Simulation summary

## cubic Sc2O3 in Ia-3, H atom occupying an O lattice site (H_O)
r2SCAN with HSE06 band edges results
FWHM at 300 K of the luminescence from hole capture by a centre of charge 0: 0.56 eV

## amorphous InGaZnO4, Pb on In's site, mean over sites
r²SCAN results
remark: the same calculation in HSE06 failed its lab check; a learned potential made the glass
trap level Et − Ev (0/+1): 1.15 eV
trap level Et − Ev (−1/0): 0.96 eV
trap level Et − Ev (−1/+1): 1.06 eV

## CaLaZn in I4mm, under uniaxial strain of -1.6% in the [100] direction
MACE-MPA-0 (machine-learned potential) results
V/N: 30.8 Å³/atom

## Lu2SSe2 in Immm
GGA-PBEsol results
ΔHf: -1.86 eV per atom

## Cd3Se2S in Cc
r2SCAN and r2SCAN+rVV10 results
largest linear electro-optic coefficient: 4.21 pm/V
maximum electro-optic figure of merit n³r: 64.5 pm/V
largest n³r divided by the dielectric constant along the field: 6.73 pm/V

## Dy2PrFe3Ga in Cmcm
GGA-PBE results
unit cell dimension a: 4.279 Å
lattice parameter b: 10.16 Å
lattice parameter c: 12.89 Å

## Tb3Cu3Sb4 in I-43d, at T = 600 K
r²SCAN results
median mean free path of heat carriers: 16 nm
median heat-carrier speed: 2.2 km/s
κ-weighted median phonon relaxation time: 5.6 ps

## CsMgBr3 in P63/mmc
r2SCAN+rVV10 shifted to the HSE06 gap results
optical absorption edge at 1 μm⁻¹ (direct transitions only): 5.75 eV
calculated absorption threshold measured from the band-gap energy: 0.28 eV
optical absorption edge at 10 μm⁻¹ (direct transitions only): 6.52 eV
absorption coefficient at 589 nm from direct transitions: 0.00 per μm
maximum theoretical PV efficiency for a 0.5-micrometer-thick absorber (direct absorption only): 0.0 %

## V5Re4 in I4/mmm
r²SCAN results
volume-specific absorption cross-section σ_abs/V of a small sphere in H₂O (400–700 nm): 8.5 μm²/μm³
volume-specific absorption cross-section σ_abs/V of a small sphere in H₂O (700–1350 nm): 4.5 μm²/μm³

## BaRh2GeAs in I4mm, +3% biaxial strain in the (001) plane, other dimensions held
LDA results
mean density of states in a window of roughly ±0.2 eV centred on EF: 0.606 states/eV per atom

## NbFeNiIr in Pmmm
r²SCAN results
bulk modulus: 232 GPa

## BaNi2SnSb in P4/nmm
r²SCAN results
Drude plasma energy ħΩ_p: 4.01 eV
rms band velocity at the Fermi level: 4.66 ×10⁵ m/s
ρ·λ: 15.1 ×10⁻¹⁶ Ω m²
minimum plasma frequency: 2.96 eV
maximum plasma energy ħω_p: 4.45 eV
product of resistivity and electron mean free path along the most favourable axis: 12.4 ×10⁻¹⁶ Ω m²